First-principles data

Ba20Al5Ru7O44 (space group Pm, No. 6) was studied in r2SCAN meta-GGA, where its DOS at the Fermi level equals 0.088 per eV per atom. MgMoRu2 (space group P4/mmm) was studied in r2SCAN meta-GGA, where its DOS at the Fermi level equals 0.50 per eV per atom. Hf4TaC5 (space group R-3m) was studied in r2SCAN meta-GGA, where its DOS at the Fermi level equals 0.18 per eV per atom. Within r2SCAN meta-GGA, Sc2PtSn2 (space group C2/m) is found to have a DOS at the Fermi level of 0.67 per eV per atom. Sc4AuCBi (space group Cmcm, No. 63) was studied in r2SCAN meta-GGA, where its DOS at the Fermi level equals 0.49 per eV per atom. Ba4IrAuBr2 (space group P2/m, No. 10) was studied in r2SCAN+rVV10, where its DOS at the Fermi level equals 0.66 per eV per atom. BaCa2Ga2 (space group C2/m, No. 12) was studied in r2SCAN meta-GGA, where its DOS at the Fermi level equals 0.73 per eV per atom. Within r2SCAN meta-GGA, Y2Ru5Ga9 (space group I4/mmm, No. 139) is found to have a DOS at the Fermi level of 0.18 per eV per atom. Within r2SCAN meta-GGA, Ta9W (space group P21/m, No. 11) is found to have a DOS at the Fermi level of 1.10 per eV per atom. Within r2SCAN+rVV10, niobium tetratelluride (space group P4/ncc, No. 130) is found to have a DOS at the Fermi level of 0.15 per eV per atom. Mn2FeB2 (space group Cmmm) was studied in r2SCAN meta-GGA, where its DOS at the Fermi level equals 0.42 per eV per atom. ScCo6Ge6 (space group P-62m, No. 189) was studied in r2SCAN meta-GGA, where its DOS at the Fermi level equals 0.31 per eV per atom. Mn3O5F (space group P-1, No. 2) was studied in r2SCAN+U, where its DOS at the Fermi level equals 0.12 per eV per atom. Zr5Si2Te2 (space group Cmce, No. 64) was studied in r2SCAN meta-GGA, where its DOS at the Fermi level equals 0.32 per eV per atom. CoNb2Se6 (space group C2/m, No. 12) was studied in r2SCAN+rVV10, where its DOS at the Fermi level equals 0.13 per eV per atom. SrPtP (space group P-6m2, No. 187) was studied in r2SCAN meta-GGA, where its DOS at the Fermi level equals 0.39 per eV per atom. Within r2SCAN meta-GGA, V3NiPt4 (space group Pmmm, No. 47) is found to have a DOS at the Fermi level of 0.78 per eV per atom. VFeRuAl (space group F-43m) was studied in r2SCAN meta-GGA, where its DOS at the Fermi level equals 0.061 per eV per atom. Within r2SCAN meta-GGA, Ti6Fe5Ge (space group Immm) is found to have a DOS at the Fermi level of 0.46 per eV per atom. Within r2SCAN meta-GGA, Nb2Pd6Pt (space group C2/m, No. 12) is found to have a DOS at the Fermi level of 0.54 per eV per atom. LuPtGa (space group Pnma, No. 62) was studied in r2SCAN meta-GGA, where its DOS at the Fermi level equals 0.44 per eV per atom. Within r2SCAN+rVV10, Ge2AsTe4 (space group C2/m, No. 12) is found to have a DOS at the Fermi level of 0.32 per eV per atom. Ni4RhPt (space group P4/mmm) was studied in r2SCAN meta-GGA, where its DOS at the Fermi level equals 1.18 per eV per atom. CrNi5Pt6 (space group Immm) was studied in r2SCAN meta-GGA, where its DOS at the Fermi level equals 1.02 per eV per atom.